Simulation summary

Q: What does SevenNet-0 (machine-learned potential) give for ZrZnGa in C2/m?
A: The unit-cell volume is 210.2 Å³ and the number of formula units Z is 4.